Calculated properties

tetragonal Cu2GaAlSe4 (I-4); r²SCAN; energy separation ΔE to the next valence band 0.04 eV
rhombohedral K2AgIrCl6 (R-3); r2SCAN+rVV10 shifted to the HSE06 gap; calculated offset of the absorption onset above the band gap 0.29 eV; optical absorption edge at 10 μm⁻¹ (direct transitions only) 3.97 eV; direct-transition absorption coefficient α(589 nm) 0.00 per μm; maximum theoretical PV efficiency for a 0.5-micrometer-thick absorber (direct absorption only) 5.6 %
rhombohedral Ba3SrPt3 (R-3); r²SCAN; calculated electronic band gap 0.00 eV
1T-tantalum disulfide; LDA+SOC; density of states N(E) averaged over approximately EF ± 0.2 eV 0.540 states/eV per atom; ⟨vF⟩ 4.942 10⁵ m/s